Simulation summary

| formula | symmetry | case | method | E_vac − E_CBM [eV] |
|---|---|---|---|---|
| Ba2Mg2P3 | #12 | (100) surface plane, outermost layer Ba, subsurface P, from the bulk band edges | HSE06 | 0.8 |
| BaLaAuTe3 | #63 | (130) surface plane, outermost layer Au, subsurface BaTe, from the bulk band edges | r2SCAN+rVV10 | 3.0 |
| Zn3BeS4 | #215 | (110) surface plane, outermost layer S, subsurface 2 Zn, from the bulk band edges | HSE06 | 2.7 |
| In2PAs | Pmc21 | (010) surface, 7.3 Å film | PBEsol | 4.0 |
| Cs2Ni(NO3)4 | #2 | (001) surface plane, outermost layer CsO, subsurface O, from the bulk band edges | HSE06 | 1.9 |
| MnPSe3 | R-3 | (01-12) surface, ending in half a plane of Se over Mn, 2 Se and P, from the bulk band edges | HSE06 | 3.4 |
| Ca2Nb2O7 (calcium pyroniobate) | #36 | (110) surface plane, outermost layer CaO, subsurface O, from the bulk band edges | HSE06 | 2.6 |
| Ga2PBi | #122 | (110) surface plane, 4.2 Å film | WC | 3.6 |
| ordered FeSe1.5S0.5 | #6 | (110) surface plane, outermost layer 2 Se, subsurface 2 Fe, from the bulk band edges | r2SCAN | 4.2 |
| ordered Hf0.25Zr0.75O2 | #2 | (102) surface plane, outermost layer 4 O, subsurface 2 O, from the bulk band edges | r2SCAN | 2.0 |
| CaZrSiO5 | #15 | (100) surface plane, outermost layer O, subsurface O and CaZrSiO, from the bulk band edges | HSE06 | 1.9 |
| CuZn(OH)3Cl | #11 | (001) surface plane, outermost layer Cl, subsurface 3 H, from the bulk band edges | r2SCAN+rVV10 | 3.9 |